First-principles data

monoclinic Ti6C3O2 (C2/m) by DFT-PBEsol -> unit-cell volume (22 atoms) 231.9 Å³
hexagonal Fe3Ni (P6_3/mmc) by SevenNet-l3i5 (machine-learned potential) (remark: not the ground state) -> unit-cell volume (8 atoms) 93.86 Å³, volume per atom 11.73 Å³
Rb2LaNb2O7Cl (P4/mmm) by PBE0 -> unit-cell volume 228.0 Å³, number of atoms in the cell 13, volume per atom 17.54 Å³
monoclinic K3BSb2 (C2/c) by DFT-PBEsol -> unit-cell volume (Z = 4) 858.7 Å³
triclinic Sc3CuO6 (P-1) by LDA+U -> unit-cell volume (Z = 1) 103.6 Å³
triclinic Ba4CrF10 (P-1) by r2SCAN+U -> unit-cell volume (15 atoms) 260.7 Å³, volume per atom 17.38 Å³
GaAsSiTe (P3m1) by rev-vdW-DF2 -> unit-cell volume (4 atoms) 105.1 Å³
cubic Fe5ZnO8 (F-43m) by DFT-PBE -> unit-cell volume (56 atoms) 606.2 Å³
hexagonal TaS (P-6m2) by rev-vdW-DF2 -> unit-cell volume (Z = 1) 30.70 Å³
tetragonal SnSi2 (I4/mmm) by GFN1-xTB (tight binding) -> unit-cell volume 100.4 Å³, number of formula units Z 2
Sc5Tc2O12 (C2/m) by DFT-r2SCAN -> unit-cell volume (38 atoms) 427.1 Å³, volume per atom 11.24 Å³
tetragonal YSbO4 (I4_1/amd) by MACE-MPA-0 (machine-learned potential) -> unit-cell volume (Z = 4) 364.1 Å³
orthorhombic In2Al2P3Bi (Amm2) by DFT-PBEsol -> unit-cell volume (Z = 2) 406.1 Å³, volume per atom 25.38 Å³
InP (P42/mnm) by DFT-r2SCAN -> unit-cell volume 217.2 Å³, number of formula units Z 4
rhombohedral Ag2CuAl2 (R3m) by PET-OMat-S (machine-learned potential) -> unit-cell volume (hexagonal axes) 239.5 Å³, number of atoms in the cell 15, volume per atom 15.97 Å³
hexagonal Hf4InGeN2 (P-6m2) by DFT-PBEsol -> unit-cell volume 125.3 Å³, number of formula units Z 1
La3Cu4As4O2 (I4/mmm) by DFT-r2SCAN -> unit-cell volume (26 atoms) 471.9 Å³
tetragonal La2CoAlO6 (P4/mmm) by DFT-PBE -> unit-cell volume 111.4 Å³, number of atoms in the cell 10
WMoS2Te2 (P3m1) by rev-vdW-DF2 -> unit-cell volume (6 atoms) 128.9 Å³, volume per atom 21.49 Å³
tetragonal AlNbO4 (I4_1md) by r2SCAN+rVV10 -> unit-cell volume (Z = 4) 246.0 Å³
orthorhombic HfZrW2Nb2 (Imm2) by DFT-PBEsol -> unit-cell volume (12 atoms) 223.8 Å³
rhombohedral AlAgF6 (R-3) by DFT-r2SCAN -> unit-cell volume (hexagonal axes) 281.3 Å³, number of formula units Z 3, volume per atom 11.72 Å³
orthorhombic MgTe2 (Pbca) by r2SCAN+rVV10 -> unit-cell volume (24 atoms) 710.9 Å³
tetragonal Nb2NiAl8 (P4/mmm) by optPBE-vdW -> unit-cell volume (Z = 1) 174.3 Å³
tetragonal HfPdCuSn2 (I-4m2) by DFT (LDA) -> unit-cell volume (Z = 2) 183.8 Å³, volume per atom 18.38 Å³
tetragonal ZrPd8 (I4/mmm) by PET-OMat-S (machine-learned potential) -> unit-cell volume 284.0 Å³, number of formula units Z 2
tetragonal FeSe2 (P-42_1m) by DFT-r2SCAN -> unit-cell volume (Z = 2) 151.8 Å³
HgZnS2 (P3m1) by Stillinger-Weber (force field) -> unit-cell volume 89.25 Å³, number of formula units Z 1
Ti3S (Cmcm) by MACE-MPA-0 (machine-learned potential) -> unit-cell volume 244.1 Å³, number of formula units Z 4
AlBN2 (P3m1) by WC -> unit-cell volume (4 atoms) 32.96 Å³
orthorhombic Ag2SnTe3 (Cmc2_1) by DFT-r2SCAN -> unit-cell volume 808.0 Å³, number of formula units Z 4
hexagonal HfO (P-62m) by DFT-HSE06 -> unit-cell volume (Z = 3) 74.56 Å³, volume per atom 12.43 Å³